{"compound": "Y12Co6Sn", "space_group": "Im-3", "method": "DFT (r2SCAN)", "Curie point temperature [K]": 204, "T_MF [K]": 352, "Curie-Weiss temperature θ_CW [K]": 352}